Computed values

We ran r2SCAN with spin-orbit coupling, by independent particles and with the shift to HSE06's gap on monoclinic Sr₂Sb₂O₂Se₃ (space group C2/c, monoclinic) (gap: HSE06, wavelength: 589, thickness: 500) (remark: rough) and found that its absorption coefficient at 589 nm with spin-orbit coupling is 6.19 per μm.